First-principles data

DFT-r2SCAN gives SrZn2GaAl (Imm2) an energy above the convex hull of 9 meV/atom, an atomisation energy per atom of 2.61 eV per atom, a density of states at the Fermi energy of 0.31 per eV per atom, an unenhanced Sommerfeld coefficient γ of 3.60 mJ/(mol K²) and a mass density of 5.17 g/cm³.
DFT-r2SCAN predicts that La$_2$Ni$_4$RhSb$_3$ (P$\bar{4}$m2) has an energy above the convex hull of 80 meV/atom, an atomisation energy per atom of 4.60 eV per atom, a density of states at the Fermi energy of 0.93 per eV per atom, an unenhanced Sommerfeld coefficient γ of 22.0 mJ/(mol K²), a mass density of 8.47 g/cm³ and a DFT+SOC formation energy of -0.647 eV per atom.
DFT-r2SCAN predicts that WMoNi6 (Pmm2) has an energy above the convex hull of 0.0 meV/atom, an atomisation energy per atom of 5.25 eV per atom, a density of states at the Fermi energy of 0.68 per eV per atom, an unenhanced Sommerfeld coefficient γ of 12.72 mJ/(mol K²), a mass density of 11.35 g/cm³ and a DFT+SOC formation energy of -0.059 eV per atom.
r2SCAN, harmonic, at constant volume predicts that Ta2V3Ge (P63/mmc) has a harmonic heat capacity C$_V$ at 298 K (r2SCAN) of 138.6 J/(mol K).
DFT-r2SCAN gives FeRh$_{12}$Pt$_3$ (P4/mmm) an energy above the convex hull of 35 meV/atom, an atomisation energy per atom of 5.48 eV per atom, a density of states at the Fermi energy of 1.33 per eV per atom, an unenhanced Sommerfeld coefficient γ of 50.1 mJ/(mol K²), a mass density of 13.95 g/cm³ and a DFT+SOC formation energy of -0.046 eV per atom.
DFT-r2SCAN gives Ag$_2$Zn$_2$Sn (P4/mbm) an energy above the convex hull of 138 meV/atom, an atomisation energy per atom of 2.29 eV per atom, a density of states at the Fermi energy of 0.32 per eV per atom, an unenhanced Sommerfeld coefficient γ of 3.75 mJ/(mol K²), a mass density of 8.49 g/cm³ and a DFT+SOC formation energy of 0.100 eV per atom.
r2SCAN+U predicts that Ba$_3$TiNb$_2$O$_9$ (P$\bar{3}$m1) has an energy above the convex hull of 0.0 meV/atom, a density of states at the Fermi energy of 0.22 per eV per atom, an unenhanced Sommerfeld coefficient γ of 7.8 mJ/(mol K²) and a mass density of 6.49 g/cm³.
DFT-r2SCAN gives Ca$_2$Mg$_2$Al$_{15}$ (R$\bar{3}$m) an energy above the convex hull of 19 meV/atom, an atomisation energy per atom of 3.33 eV per atom, a density of states at the Fermi energy of 0.35 per eV per atom, an unenhanced Sommerfeld coefficient γ of 15.8 mJ/(mol K²) and a mass density of 2.48 g/cm³.
DFT-r2SCAN gives Ba$_3$Pt$_8$Ag (R3m) an energy above the convex hull of 26 meV/atom, an atomisation energy per atom of 5.20 eV per atom, a density of states at the Fermi energy of 0.62 per eV per atom, an unenhanced Sommerfeld coefficient γ of 17.5 mJ/(mol K²), a mass density of 14.21 g/cm³ and a DFT+SOC formation energy of -0.625 eV per atom.
r2SCAN+rVV10 gives Si5H8Cl4 (I-4) a vibrational entropy at 50 K of 46 J/(mol K), a vibrational entropy at 100 K of 119 J/(mol K), a vibrational entropy at 200 K of 233 J/(mol K), a vibrational entropy at 298 K of 323 J/(mol K), a vibrational entropy at 600 K of 529 J/(mol K) and a vibrational entropy at 1000 K of 707 J/(mol K).
r2SCAN+U gives CrO(PO$_4$) (Pnma) a heat capacity at constant volume (50 K) of 16.1 J/(mol K), a heat capacity at constant volume (100 K) of 42.7 J/(mol K), a heat capacity at constant volume (200 K) of 84.7 J/(mol K), a heat capacity at constant volume (298 K) of 111.3 J/(mol K), a heat capacity at constant volume (600 K) of 149.8 J/(mol K) and a heat capacity at constant volume (1000 K) of 164.5 J/(mol K).
DFT-r2SCAN gives YFeSb$_2$ (P4/nmm) an energy above the convex hull of 108 meV/atom, an atomisation energy per atom of 4.06 eV per atom, a density of states at the Fermi energy of 0.35 per eV per atom, an unenhanced Sommerfeld coefficient γ of 3.28 mJ/(mol K²), a mass density of 6.98 g/cm³ and a DFT+SOC formation energy of -0.591 eV per atom.
PBEsol+DMFT at 600 K with a fixed double counting gives Nb$_3$Co$_3$C (Fd$\bar{3}$m) a magnetic-ion contribution to the states at the poorer edge of the DMFT gap (0 if there is no gap or a wide band sets it) of 0.00 % and an electronic heat capacity coefficient by DMFT of 24.01 mJ/(mol K²).
DFT-r2SCAN gives ScZrGe (P4/nmm) an energy above the convex hull of 64 meV/atom, an atomisation energy per atom of 5.28 eV per atom, a density of states at the Fermi energy of 0.58 per eV per atom, an unenhanced Sommerfeld coefficient γ of 4.08 mJ/(mol K²) and a mass density of 5.54 g/cm³.
PBEsol+DMFT gives Cr$_4$CP$_3$ (C2) a γ$_{el}$ of 18.096 mJ/(mol K²).
DFT-r2SCAN predicts that LaRhIn$_5$ (P4/mmm) has a vibrational entropy at 50 K of 47.6 J/(mol K), a vibrational entropy at 100 K of 127.4 J/(mol K), a vibrational entropy at 200 K of 235.2 J/(mol K), a vibrational entropy at 298 K of 301.7 J/(mol K), a vibrational entropy at 600 K of 422.1 J/(mol K) and a vibrational entropy at 1000 K of 511.0 J/(mol K).